rev-vdW-DF2 predicts that CdWN2 (space group P63mc) has a unit cell volume of 97.52 Å³, a number of formula units Z of 2 and a volume per atom of 12.19 Å³.

PBE+U predicts that KCrO2F (space group P21/m) has a unit-cell volume of 193.6 Å³ and a number of atoms in the cell of 10.

DFT-r2SCAN predicts that calcium copper oxide (CaCu$_{2}$O$_{4}$) (space group No. 53) has a unit cell volume of 170.4 Å³ and a number of atoms in the cell of 14.

MACE-MPA-0 (machine-learned potential) gives the In-Sn compound In$_{5}$Sn (space group No. 155) a unit cell volume (hexagonal axes) of 493.9 Å³, a number of formula units Z of 3 and a volume per atom of 27.44 Å³.

OFR2 gives Al$_{2}$AsGaP$_{2}$ (space group No. 107) a volume of the conventional unit cell (Z = 2) of 203.2 Å³.

MS-PBEl predicts that Ga5PAs3Sb (space group Imm2) has a unit cell volume (20 atoms) of 476.6 Å³.

DFT-PBEsol gives AgCuIn$_{2}$Se$_{2}$Te$_{2}$ (space group No. 5) a volume of the unit cell of 453.7 Å³ and a number of formula units Z of 2.

PBE+D3(BJ) predicts that Ba2ZnBi2 (space group Ibam) has a unit cell volume (20 atoms) of 757.9 Å³.

DFT-PBEsol predicts that cubic perovskite SrCoO3 (space group Pm-3m) has a unit-cell volume (Z = 1) of 53.53 Å³.

DFT-HSE06 predicts that hafnium tantalum boride (Hf$_{2}$TaB$_{6}$) (space group No. 191) has a unit-cell volume (9 atoms) of 85.51 Å³.

rev-vdW-DF2 gives SbF5 (space group P63/mmc) a volume of the unit cell (Z = 2) of 198.4 Å³.

GFN1-xTB (tight binding) gives wurtzite Si$_{0.5}$Ge$_{0.5}$ (space group No. 186) a unit cell volume of 92.64 Å³, a number of atoms in the cell of 4 and a volume per atom of 23.16 Å³.

SOGGA gives ordered AlP$_{0.75}$As$_{0.25}$ (space group No. 166) a unit cell volume (hexagonal axes, 24 atoms) of 391.6 Å³.

r²SCAN+rVV10 predicts that Br$_{2}$O$_{3}$PoZn$_{2}$ (space group No. 56) has a conventional cell volume of 1263 Å³ and a number of formula units Z of 8.

DFT-r2SCAN gives Pt5Pd (space group P4/mmm) a cell volume of 91.21 Å³ and a number of atoms in the cell of 6.

PET-OMat-S (machine-learned potential) gives SnSi2Ge3 (space group P3m1) a volume of the unit cell of 146.6 Å³ and a number of atoms in the cell of 6.